First-principles data

When monoclinic Zr₂Ti₄Cu₃N₃ (C2/c) is calculated with r2SCAN meta-GGA, the formation enthalpy is -1.07 eV/atom.

We ran r2SCAN meta-GGA on tetragonal Ba₉SrCa₂ (P4/mmm) and found that its V/N is 62.2 Å^3/atom.

When monoclinic Ag₅Sn (C2) is calculated with r2SCAN meta-GGA, the orbital-resolved DOS at E_F for Ag 4d (eV⁻¹ per Ag atom) is 0.043, the orbital-resolved DOS at E_F for Sn 5s (eV⁻¹ per Sn atom) is 0.075 and the orbital-resolved DOS at E_F for Sn 5p (eV⁻¹ per Sn atom) is 0.44.

When CsRbBr2 (P4/mmm) is calculated with r²SCAN+rVV10, the electron effective mass is 0.32 m_e.

When orthorhombic K₂AgCl (Cmcm) (+4.5% shear strain between [001] and [100]) is calculated with MACE-MPA-0 (machine-learned potential), the elastic strain energy is 1.456 meV atom⁻¹ and the σ_shear is 0.296 GPa.

We ran r2SCAN meta-GGA on tetragonal ZrTa₄Mn₅ (P4/mmm) and found that its 450 nm reflectance is 60 %, its 550 nm reflectance is 58 %, its 633 nm reflectance is 58 % and its 650 nm reflectance is 58 %.

We ran r2SCAN meta-GGA on the (Mg_C + S_C) complex in diamond (carbon) and found that its metastable acceptor ionization energy (1−/0) is 4.57 eV and its metastable (2−/1−) level relative to the valence band maximum is 4.70 eV.

We ran r2SCAN meta-GGA on tetragonal SRO327 and found that its Ru 4d orbital occupancy per atom is 5.9, its Ru 4d-band center vs. E_F (occupied states) is -4.35 eV, its O 2p orbital occupancy per atom is 5.1 and its O 2p-band center vs. E_F (occupied states) is -4.41 eV.

We ran optB86b-vdW on monoclinic SbS (C2/m) and found that its formation enthalpy is -0.15 eV/atom.

We ran r²SCAN + spin-orbit coupling on C18H18Cl2O (P-1) and found that its SOC-induced valence-band spin splitting is 0.00 meV, its coefficient α of the SOC-induced valence-band spin splitting is 0.00 eV Å, its conduction band spin-splitting energy is 0.00 meV and its spin-splitting parameter α of the conduction band is 0.00 eV Å.

We ran r²SCAN+rVV10 on monoclinic ordered Sn₀.₅Ge₀.₅S₂ (C2/m) and found that its hole density-of-states effective mass is 3.3 m_e, its hole effective density of states (Nv) at 300 K is 1.5e+20 cm^-3 and its splitting of the top two valence bands is 0.05 eV.

We ran r2SCAN meta-GGA on CaInGa6 (Pmm2) and found that its ε_1 at 633 nm is -21 and its optical dielectric constant (imaginary part, 633 nm) is 33.